Calculated properties

trigonal GaAl2AsSb2 in P3m1 by r²SCAN => unit cell volume (12 atoms) 325.3 Å³, volume per atom 27.11 Å³